r²SCAN gives MnNiPtIn in #216 a magnetic polarization J of 0.90 T and a spin polarization at EF of -45 %.

r²SCAN gives Eu₃VO₅(OH)₃ in #11 a magnetic polarization J of 1.27 T and a spin polarization at EF of 100 %.

r²SCAN gives Sc₈MgAg₂ in #12 a magnetic polarization J of 0.12 T and a spin polarization at EF of 14 %.

r2SCAN+rVV10 gives Rb₂ScU₂S₆ in #12 a magnetic polarization J of 0.18 T and a spin polarization at EF of 100 %.

r2SCAN+rVV10 predicts that KAmS2 in R-3m has a magnetic polarization J of 0.66 T and a spin polarization at EF of 100 %.

r2SCAN+rVV10 gives CrCl₂F₄ in #12 a magnetic polarization J of 0.27 T and a spin polarization at EF of 85 %.

r²SCAN predicts that Ba4Y2Cu5PdO14 in Pmmm has a magnetic polarization J of 0.024 T and a spin polarization at EF of -26 %.

r²SCAN predicts that CeIrH₃ in #63 has a magnetic polarization J of 0.20 T and a spin polarization at EF of 60 %.

r²SCAN predicts that Sc₂PtSi₂ in #12 has a magnetic polarization J of 0.070 T and a spin polarization at EF of 37 %.

r2SCAN+U gives Na₂TlCeI₆ in #146 a magnetic polarization J of 0.027 T.

r²SCAN predicts that CoNiZn₂ in #123 has a magnetic polarization J of 0.37 T and a spin polarization at EF of -13 %.

r2SCAN+U gives Fe2MoO6 in P-421m a magnetic polarization J of 0.00 T and an energy by which FM order is favored over the best competing order of -191.4 meV per magnetic atom.

r²SCAN gives Gd₂Ni₁₂As₇ in #174 a magnetic polarization J of 0.004 T and a spin polarization at EF of -5 %.

r²SCAN gives Ta₂WFe in #123 a magnetic polarization J of 0.19 T and a spin polarization at EF of 23 %.

r²SCAN predicts that Sc₁₂TiAl₃ in #123 has a magnetic polarization J of 0.098 T and a spin polarization at EF of 71 %.

r²SCAN predicts that ScZrCuZn in #216 has a magnetic polarization J of 0.18 T and a spin polarization at EF of 5 %.